Computed values

At the r2SCAN+U level, AlMnBaF₇ [C2/c] shows an isochoric heat capacity (50 K) of 45 J/(mol K), an isochoric heat capacity (100 K) of 102 J/(mol K), an isochoric heat capacity (200 K) of 175 J/(mol K), an isochoric heat capacity (298 K) of 207 J/(mol K), an isochoric heat capacity (600 K) of 237 J/(mol K) and an isochoric heat capacity (1000 K) of 245 J/(mol K). According to r2SCAN, Zr₂AgNaF₁₁ [P1̄] has an isochoric heat capacity (50 K) of 87 J/(mol K), an isochoric heat capacity (100 K) of 178 J/(mol K), an isochoric heat capacity (200 K) of 276 J/(mol K), an isochoric heat capacity (298 K) of 320 J/(mol K), an isochoric heat capacity (600 K) of 358 J/(mol K) and an isochoric heat capacity (1000 K) of 368 J/(mol K). At the r2SCAN level, zinc silicate (Zn2SiO4) [Pbca] shows an isochoric heat capacity (50 K) of 20.3 J/(mol K), an isochoric heat capacity (100 K) of 52.5 J/(mol K), an isochoric heat capacity (200 K) of 96.6 J/(mol K), an isochoric heat capacity (298 K) of 122.5 J/(mol K), an isochoric heat capacity (600 K) of 156.1 J/(mol K) and an isochoric heat capacity (1000 K) of 167.3 J/(mol K). When Zn2SiO4 (willemite, R-3) is measured, the heat capacity is 123.3 J/(mol K) (298 K). According to r2SCAN, ThMn12-type titanium beryllide (TiBe12) has an isochoric heat capacity (50 K) of 3 J/(mol K), an isochoric heat capacity (100 K) of 31 J/(mol K), an isochoric heat capacity (200 K) of 133 J/(mol K), an isochoric heat capacity (298 K) of 205 J/(mol K), an isochoric heat capacity (600 K) of 286 J/(mol K) and an isochoric heat capacity (1000 K) of 309 J/(mol K). When it is measured, the heat capacity is 222 J/(mol K) (303.15 K). At the r2SCAN level, PtLaGe₂ [Cmcm] shows an isochoric heat capacity (50 K) of 40.4 J/(mol K), an isochoric heat capacity (100 K) of 73.2 J/(mol K), an isochoric heat capacity (200 K) of 91.6 J/(mol K), an isochoric heat capacity (298 K) of 96.0 J/(mol K), an isochoric heat capacity (600 K) of 98.8 J/(mol K) and an isochoric heat capacity (1000 K) of 99.6 J/(mol K). According to r2SCAN+rVV10, Gd3Au3Bi4 [I-43d] has an isochoric heat capacity (50 K) of 152 J/(mol K), an isochoric heat capacity (100 K) of 216 J/(mol K), an isochoric heat capacity (200 K) of 240 J/(mol K), an isochoric heat capacity (298 K) of 245 J/(mol K), an isochoric heat capacity (600 K) of 248 J/(mol K) and an isochoric heat capacity (1000 K) of 249 J/(mol K). At the r2SCAN level, Rh₄Mg₈B [Fd3̄m] shows an isochoric heat capacity (50 K) of 74 J/(mol K), an isochoric heat capacity (100 K) of 176 J/(mol K), an isochoric heat capacity (200 K) of 263 J/(mol K), an isochoric heat capacity (298 K) of 292 J/(mol K), an isochoric heat capacity (600 K) of 316 J/(mol K) and an isochoric heat capacity (1000 K) of 321 J/(mol K). According to r2SCAN+U, PtMnAsO₆ [C2/c] has an isochoric heat capacity (50 K) of 15.3 J/(mol K), an isochoric heat capacity (100 K) of 51.3 J/(mol K), an isochoric heat capacity (200 K) of 117.9 J/(mol K), an isochoric heat capacity (298 K) of 160.2 J/(mol K), an isochoric heat capacity (600 K) of 204.3 J/(mol K) and an isochoric heat capacity (1000 K) of 216.9 J/(mol K). According to r2SCAN, CaHfWO6 [P-31c] has an isochoric heat capacity (50 K) of 30.6 J/(mol K), an isochoric heat capacity (100 K) of 72.0 J/(mol K), an isochoric heat capacity (200 K) of 133.2 J/(mol K), an isochoric heat capacity (298 K) of 169.2 J/(mol K), an isochoric heat capacity (600 K) of 207.0 J/(mol K) and an isochoric heat capacity (1000 K) of 217.8 J/(mol K). According to r2SCAN, SrCuS₂O₈ [P1̄] has an isochoric heat capacity (50 K) of 44 J/(mol K), an isochoric heat capacity (100 K) of 98 J/(mol K), an isochoric heat capacity (200 K) of 160 J/(mol K), an isochoric heat capacity (298 K) of 198 J/(mol K), an isochoric heat capacity (600 K) of 258 J/(mol K) and an isochoric heat capacity (1000 K) of 282 J/(mol K). At the r2SCAN+U level, FeCu₄La₄BaO₁₃ [P4/m] shows an isochoric heat capacity (50 K) of 97 J/(mol K), an isochoric heat capacity (100 K) of 239 J/(mol K), an isochoric heat capacity (200 K) of 409 J/(mol K), an isochoric heat capacity (298 K) of 483 J/(mol K), an isochoric heat capacity (600 K) of 547 J/(mol K) and an isochoric heat capacity (1000 K) of 564 J/(mol K). According to r2SCAN, InCu₄Mg [F4̄3m] has an isochoric heat capacity (50 K) of 46.2 J/(mol K), an isochoric heat capacity (100 K) of 99.0 J/(mol K), an isochoric heat capacity (200 K) of 133.2 J/(mol K), an isochoric heat capacity (298 K) of 141.6 J/(mol K), an isochoric heat capacity (600 K) of 147.6 J/(mol K) and an isochoric heat capacity (1000 K) of 148.8 J/(mol K). At the r2SCAN+U level, SrMnP2O7 [P21/c] shows an isochoric heat capacity (50 K) of 34 J/(mol K), an isochoric heat capacity (100 K) of 85 J/(mol K), an isochoric heat capacity (200 K) of 146 J/(mol K), an isochoric heat capacity (298 K) of 184 J/(mol K), an isochoric heat capacity (600 K) of 239 J/(mol K) and an isochoric heat capacity (1000 K) of 260 J/(mol K). According to r2SCAN, yttrium(III) sulfide (Y2S3) [Pnma] has an isochoric heat capacity (50 K) of 24.0 J/(mol K), an isochoric heat capacity (100 K) of 66.5 J/(mol K), an isochoric heat capacity (200 K) of 103.5 J/(mol K), an isochoric heat capacity (298 K) of 114.5 J/(mol K), an isochoric heat capacity (600 K) of 122.0 J/(mol K) and an isochoric heat capacity (1000 K) of 123.5 J/(mol K). According to r2SCAN, NiAs-type SnCu has an isochoric heat capacity (50 K) of 20.2 J/(mol K), an isochoric heat capacity (100 K) of 37.2 J/(mol K), an isochoric heat capacity (200 K) of 46.0 J/(mol K), an isochoric heat capacity (298 K) of 48.2 J/(mol K), an isochoric heat capacity (600 K) of 49.4 J/(mol K) and an isochoric heat capacity (1000 K) of 49.8 J/(mol K). According to r2SCAN, aluminate sodalite Al₆Sr₄O₁₂Se has an isochoric heat capacity (50 K) of 94 J/(mol K), an isochoric heat capacity (100 K) of 198 J/(mol K), an isochoric heat capacity (200 K) of 331 J/(mol K), an isochoric heat capacity (298 K) of 414 J/(mol K), an isochoric heat capacity (600 K) of 518 J/(mol K) and an isochoric heat capacity (1000 K) of 552 J/(mol K).